Simulation summary

- cubic Mo3Ru2N (P4132, #213): r²SCAN Mo-site V_zz 4.92 ×10²¹ V/m², asymmetry parameter of the electric field gradient at Mo 0.44, size of the Mo NMR quadrupolar coupling C_Q 2.61 MHz, highest pure quadrupole resonance frequency of molybdenum 0.757 MHz, Ru-site V_zz -0.92 ×10²¹ V/m², asymmetry parameter of the electric field gradient at Ru 0.00
- Ba4IrGa (C2/c): r²SCAN Ga-site V_zz 3.69 ×10²¹ V/m², size of the Ga NMR quadrupolar coupling C_Q 15.3 MHz, highest pure quadrupole resonance frequency of gallium 7.63 MHz